We ran r2SCAN on Dy2O2CN2 (space group No. 164) (at 600 K) and found that its lattice thermal conductivity κL is 4.2 W/m·K, its lattice thermal conductivity without isotope scattering is 4.2 W/m·K, its lattice thermal conductivity including grain-boundary scattering (100 nm grains) is 3.5 W/m·K, its lattice thermal diffusivity is 1.6 mm²/s, its volumetric heat capacity at constant volume is 2.63 MJ/(m³ K) and its heat-capacity-weighted phonon–phonon linewidth in per cent of frequency is 6.3.
When MoWV2 (space group No. 225) is calculated with HSE06, the mean atomic volume is 14.2 A^3/atom.
We ran HSE06 on Mn5WP6O24 (space group No. 1) and found that its calculated minimum direct energy gap is 1.94 eV and its calculated Eg^SOC is 1.66 eV.
We ran r2SCAN on the (001) surface of monoclinic Cr3Se4 (space group C2/m) (ending in Cr over Se) and found that its E_vac − EF is 3.90 eV.
When In4Se3S (space group No. 186) is calculated with r²SCAN + SOC (remark: The undoped crystal's own electrons and holes change the coefficient by 10 μV/K or more up to 10¹⁸ per cm³ at 900 K, and the second set's often at heavier doping and lower temperature too. Those values hang on the gap, and on giving electrons and holes the same relaxation time. r2SCAN usually makes a gap too narrow. HSE06 gives these bands a gap of 1.25 eV), the S_undoped(600 K) is -303 uV/K.
When Nb2Si (space group P63/mmc) is calculated with PBEsol, the mean atomic volume is 15.9 A^3/atom.
We ran r²SCAN+U on U2Cm3O10 (space group No. 8) and found that its m*_DOS (electrons) is 5.0 m0, its effective conduction band density of states (300 K) is 2.8e+20 per cm³, its gap to the next-higher conduction band in the same spin channel is 0.07 eV, its energy separation to the opposite-spin conduction band minimum is 0.12 eV, its hole effective mass is 2.7 m0 and its mh* (DOS) is 1.7 m0.
We ran HSE06 on Li2CsCl3 (space group No. 115) and found that its C33 is 27.44 GPa, its C44 is 14.09 GPa, its polycrystalline Poisson's ratio ν (Hill average) is 0.287, its longitudinal wave speed cL in a polycrystal is 3.608 km/s, its transverse sound velocity vt of the polycrystalline aggregate is 1.973 km/s and its Debye temperature ΘD from the average sound velocity is 222.2 K.
When As on Ge's site in Ge5Si11 (space group P1) (site 1a at 0.0 0.87 0.37, in the growth that favours it most) is calculated with r²SCAN with HSE06 band edges (remark: further charges may be stable), the midgap formation energy is 0.47 eV.
We ran r2SCAN on Pd4Ge (space group Cmmm) and found that its unscreened plasma frequency is 5.21 eV, its rms band velocity at the Fermi level is 6.66 ×10⁵ m/s, its figure of merit ρ0λ is 12.5 ×10⁻¹⁶ Ω m², its minimum plasma frequency is 4.54 eV, its maximum plasma energy ħω_p is 5.73 eV and its ρλ product along the best axis is 10.7 ×10⁻¹⁶ Ω m².
We ran r²SCAN+rVV10 with HSE06 band edges on ML PdSe2 in contact with NbS2 (remark: this method failed a lab check: a barrier's change between two contacts, against spectra) and found that its n-type barrier height is 1.78 eV and its p-type barrier height is 0.462 eV.
We ran HSE06 on a Ni2W(110) slab (space group No. 71) (10.6 Å film) (remark: doubtful: it includes the strain energy of another functional's geometry) and found that its surface energy is 2.70 J/m^2.
We ran HSE06 on VGa2NiO6 (space group No. 15) and found that its magnitude of the largest Ni magnetic moment within atomic spheres is 1.71 μ_B and its magnitude of the largest V magnetic moment within atomic spheres is 0.80 μ_B.
We ran r2SCAN on PbGe5Si2 (space group No. 156) (remark: metallic, and in good metals electrons carry most of the heat; the lattice part leaves out scattering by electrons, so may be too high) and found that its lowest optical phonon frequency at Γ (imaginary shown as negative) is 33.16 cm⁻¹, its Tr(κL)/3 at room temperature is 8.389 W/m·K, its phonon thermal conductivity perpendicular to the c-axis at room temperature is 11.10 W/m·K, its lattice thermal conductivity κL along c at room temperature is 2.958 W/m·K and its Tr(κL)/3 at room temperature with zero isotopic mass variance is 9.321 W/m·K.
We ran r2SCAN on IrRh3La2As4 (space group No. 115) and found that its unscreened plasma frequency is 3.20 eV, its rms band velocity at the Fermi level is 3.67 ×10⁵ m/s, its figure of merit ρ0λ is 19.1 ×10⁻¹⁶ Ω m², its minimum plasma frequency is 2.26 eV, its maximum plasma energy ħω_p is 3.57 eV and its ρλ product along the best axis is 15.5 ×10⁻¹⁶ Ω m².
We ran PBEsol on ZnFeRuY2 (space group No. 44) and found that its calculated Eg is 0.00 eV.
When Sr2Cu2ZnO2S2 (space group I4/mmm) is calculated with r²SCAN + SOC, the S_undoped(900 K) is -358 uV/K.
We ran r²SCAN+rVV10 on UPb3Tl2S6 (space group No. 12) and found that its effective electron mass at 2° to the [101] direction is 2.4 m0, its conduction-band effective mass along b is 3.0 m0 and its effective electron mass at 4° to the [10−1] direction is 6.6 m0.
When Co3Fe2Re3 (space group No. 6) is calculated with PBEsol, the crystal density is 14.62 g/cc, the average nearest-neighbor distance is 2.479 Å, the unit-cell edge length a is 2.625 Å, the b is 4.145 Å, the cell parameter along the c axis is 8.840 Å and the angle between the a and c axes of the conventional cell is 90.01 °.
When SnCoF4 (space group No. 14) is calculated with r²SCAN+U+rVV10, the formation enthalpy is -2.38 eV atom⁻¹.
When Zn7MgO8 (space group No. 156) is calculated with r2SCAN, the Mg RMS displacement per axis at 298 K is 0.083 Å, the Zn RMS displacement per axis at 298 K is 0.087 Å and the O RMS displacement per axis at 298 K is 0.084 Å.
When substitutional carbon on the oxygen site (C_O) in kieserite (MgSO4·H2O) (site 8f at 0.03 0.3 0.1, in the growth that favours it most) is calculated with r²SCAN with HSE06 band edges, the midgap formation energy is 5.12 eV.
When K3Cu(CN)4 (space group R3c) is calculated with r²SCAN+rVV10, the shear modulus of elasticity is 8 GPa and the Young's modulus E is 21 GPa.
When OsAg2NaBr8 (space group No. 10) is calculated with r²SCAN+rVV10, the EFG Vzz (Na) is -0.58 ×10²¹ V/m², the Na quadrupolar asymmetry parameter ηQ is 0.97, the Na quadrupolar coupling magnitude is 1.45 MHz and the highest Na NQR frequency is 0.831 MHz.